DFT results

RuNb2Ti (F-43m, #216), P = 9 GPa / HSE06 / lowest optical phonon frequency at Γ (imaginary shown as negative) 192.3 cm-1
Zn3AuCa3 (C2/m, #12) / r2SCAN / ε_1 at 633 nm -10 / absorptive part ε_2 of the complex permittivity for 633 nm light 9.4
triclinic CaGe2O5, F substitutional on O (F_O), Wyckoff 2i, x = 0.07, y = 0.93, z = 0.25, growth conditions giving the defect its lowest formation energy / r2SCAN with HSE06 band edges (remark: further charges may be stable) / energy of defect formation with the Fermi level at the gap centre -0.05 eV
RbAs (P212121, #19) / r2SCAN+rVV10 and r2SCAN / maximum thickness-shear electromechanical coupling coefficient k² 2.4 % / largest effective transverse piezoelectric coefficient of a clamped film 0.23 C/m2 / energy harvesting figure of merit in the optimum orientation 0.64 GPa